Calculations on C$_{26}$H$_{24}$Cl$_{6}$Ga$_{2}$P$_{2}$ (P$\bar{1}$) with r2SCAN + SOC yield a valence-band spin splitting of 0.00 meV, a VB spin-splitting coefficient α of 0.00 eV Å, a spin splitting Δ$_{CB}$ of 0.00 meV and a k-linear conduction-band spin-splitting coefficient of 0.00 eV Å.
With r2SCAN + SOC, we obtain for Sr$_{5}$Sb$_{3}$F (I4/mcm) a valence-band spin splitting of 0.00 meV, a VB spin-splitting coefficient α of 0.00 eV Å, a spin splitting Δ$_{CB}$ of 0.00 meV and a k-linear conduction-band spin-splitting coefficient of 0.00 eV Å.
Calculations on Rb$_{3}$KBi$_{2}$O$_{5}$ (Cm) with r2SCAN + SOC yield a valence-band spin splitting of 11 meV, a VB spin-splitting coefficient α of 0.10 eV Å, a spin splitting Δ$_{CB}$ of 140 meV and a k-linear conduction-band spin-splitting coefficient of 0.58 eV Å.
Calculations on CaBe$_{2}$(PO$_{4}$)$_{2}$ (P2$_{1}$/c) with r2SCAN + SOC yield a valence-band spin splitting of 0.00 meV, a VB spin-splitting coefficient α of 0.00 eV Å, a spin splitting Δ$_{CB}$ of 0.00 meV and a k-linear conduction-band spin-splitting coefficient of 0.00 eV Å.
Calculations on C$_{11}$H$_{9}$NO$_{4}$ (P$\bar{1}$) with r2SCAN + SOC yield a valence-band spin splitting of 0.00 meV, a VB spin-splitting coefficient α of 0.00 eV Å, a spin splitting Δ$_{CB}$ of 0.00 meV and a k-linear conduction-band spin-splitting coefficient of 0.00 eV Å.
With r2SCAN + SOC, we obtain for TiO(SeO$_{4}$) (Pnma) a valence-band spin splitting of 0.00 meV, a VB spin-splitting coefficient α of 0.00 eV Å, a spin splitting Δ$_{CB}$ of 0.00 meV and a k-linear conduction-band spin-splitting coefficient of 0.00 eV Å.
With r2SCAN + SOC, we obtain for K2Ba2US6 (C2/m) a valence-band spin splitting of 0.00 meV, a VB spin-splitting coefficient α of 0.00 eV Å, a spin splitting Δ$_{CB}$ of 0.00 meV and a k-linear conduction-band spin-splitting coefficient of 0.00 eV Å.
With r2SCAN + SOC, we obtain for Rb2AuF5 (P4/mmm) a valence-band spin splitting of 0.00 meV, a VB spin-splitting coefficient α of 0.00 eV Å, a spin splitting Δ$_{CB}$ of 0.00 meV and a k-linear conduction-band spin-splitting coefficient of 0.00 eV Å.
With r2SCAN + SOC, we obtain for ordered CsK$_{0.5}$Li$_{0.5}$Se (Ibam) a valence-band spin splitting of 0.00 meV, a VB spin-splitting coefficient α of 0.00 eV Å, a spin splitting Δ$_{CB}$ of 0.00 meV and a k-linear conduction-band spin-splitting coefficient of 0.00 eV Å.
With r2SCAN + SOC, we obtain for C$_{12}$H$_{10}$B$_{2}$N$_{2}$O$_{2}$ (P2$_{1}$/c) a valence-band spin splitting of 0.00 meV, a VB spin-splitting coefficient α of 0.00 eV Å, a spin splitting Δ$_{CB}$ of 0.00 meV and a k-linear conduction-band spin-splitting coefficient of 0.00 eV Å.
Calculations on Zn$_{3}$Si$_{4}$O$_{10}$(OH)$_{2}$ (P$\bar{1}$) with r2SCAN + SOC yield a valence-band spin splitting of 0.00 meV, a VB spin-splitting coefficient α of 0.00 eV Å, a spin splitting Δ$_{CB}$ of 0.00 meV and a k-linear conduction-band spin-splitting coefficient of 0.00 eV Å.
With r2SCAN + SOC, we obtain for PtC$_{4}$O$_{2}$N$_{2}$H$_{10}$Cl$_{2}$ (P$\bar{1}$) a valence-band spin splitting of 0.00 meV, a VB spin-splitting coefficient α of 0.00 eV Å, a spin splitting Δ$_{CB}$ of 0.00 meV and a k-linear conduction-band spin-splitting coefficient of 0.00 eV Å.
Calculations on Na$_{2}$Mg$_{2}$NiH$_{6}$ (Pnma) with r2SCAN + SOC yield a valence-band spin splitting of 0.00 meV, a VB spin-splitting coefficient α of 0.00 eV Å, a spin splitting Δ$_{CB}$ of 0.00 meV and a k-linear conduction-band spin-splitting coefficient of 0.00 eV Å.
With r2SCAN + SOC, we obtain for AcAgF$_{4}$ (P4/mmm) a valence-band spin splitting of 0.00 meV, a VB spin-splitting coefficient α of 0.00 eV Å, a spin splitting Δ$_{CB}$ of 0.00 meV and a k-linear conduction-band spin-splitting coefficient of 0.00 eV Å.
With r2SCAN + SOC, we obtain for InSe (Pnnm) a valence-band spin splitting of 0.00 meV, a VB spin-splitting coefficient α of 0.00 eV Å, a spin splitting Δ$_{CB}$ of 0.00 meV and a k-linear conduction-band spin-splitting coefficient of 0.00 eV Å.
Calculations on ordered HfI$_{1.5}$Br$_{1.5}$ (P$\bar{6}$2m) with r2SCAN + SOC yield a valence-band spin splitting of 0.00 meV, a VB spin-splitting coefficient α of 0.07 eV Å, a spin splitting Δ$_{CB}$ of 7 meV and a k-linear conduction-band spin-splitting coefficient of 0.09 eV Å.
With r2SCAN + SOC, we obtain for SrCd$_{2}$O$_{3}$ (Immm) a valence-band spin splitting of 0.00 meV, a VB spin-splitting coefficient α of 0.00 eV Å, a spin splitting Δ$_{CB}$ of 0.00 meV and a k-linear conduction-band spin-splitting coefficient of 0.00 eV Å.
Calculations on LuGaF$_{6}$ (Fm$\bar{3}$m) with r2SCAN + SOC yield a valence-band spin splitting of 0.00 meV, a VB spin-splitting coefficient α of 0.00 eV Å, a spin splitting Δ$_{CB}$ of 0.00 meV and a k-linear conduction-band spin-splitting coefficient of 0.00 eV Å.
With r2SCAN + SOC, we obtain for ordered RbBr$_{0.8}$Cl$_{0.2}$ (I4/mmm) a valence-band spin splitting of 0.00 meV, a VB spin-splitting coefficient α of 0.00 eV Å, a spin splitting Δ$_{CB}$ of 0.00 meV and a k-linear conduction-band spin-splitting coefficient of 0.00 eV Å.
With r2SCAN + SOC, we obtain for C$_{5}$H$_{3}$NO$_{5}$ (C2/c) a valence-band spin splitting of 0.00 meV, a VB spin-splitting coefficient α of 0.00 eV Å, a spin splitting Δ$_{CB}$ of 0.00 meV and a k-linear conduction-band spin-splitting coefficient of 0.00 eV Å.
With r2SCAN + SOC, we obtain for Cs5Br4Cl (I4/mmm) a valence-band spin splitting of 0.00 meV, a VB spin-splitting coefficient α of 0.00 eV Å, a spin splitting Δ$_{CB}$ of 0.00 meV and a k-linear conduction-band spin-splitting coefficient of 0.00 eV Å.
With r2SCAN + SOC, we obtain for (ClF2)(AsF6) (C2/c) a valence-band spin splitting of 0.00 meV, a VB spin-splitting coefficient α of 0.00 eV Å, a spin splitting Δ$_{CB}$ of 0.00 meV and a k-linear conduction-band spin-splitting coefficient of 0.00 eV Å.
Calculations on C$_{13}$H$_{10}$ClN$_{3}$O$_{3}$ (P$\bar{1}$) with r2SCAN + SOC yield a valence-band spin splitting of 0.00 meV, a VB spin-splitting coefficient α of 0.00 eV Å, a spin splitting Δ$_{CB}$ of 0.00 meV and a k-linear conduction-band spin-splitting coefficient of 0.00 eV Å.
Calculations on CaScIO6 (P-31c) with r2SCAN + SOC yield a valence-band spin splitting of 0.00 meV, a VB spin-splitting coefficient α of 0.00 eV Å, a spin splitting Δ$_{CB}$ of 0.00 meV and a k-linear conduction-band spin-splitting coefficient of 0.00 eV Å.